Within DFT-r2SCAN, Ga3AlP2Sb2 in Cmm2 (+4.5% uniaxial strain along [001]) (remark: without LO-TO splitting) is found to have a top optical phonon of 379 cm-1.
Within PET-OMat-S (machine-learned potential), trigonal Sn$_5$Ge$_4$Si$_3$ in P3m1, no. 156 (remark: without LO-TO splitting) is found to have a top optical phonon of 350 cm-1.
Hg2SnSiSb4 in I-4 was studied in DFT (LDA) (remark: without LO-TO splitting), where its top optical phonon equals 318 cm-1.
Within SevenNet-l3i5 (machine-learned potential), hexagonal HfAuAl in P6$_3$/mmc, no. 194 (remark: without LO-TO splitting) is found to have a top optical phonon of 298 cm-1.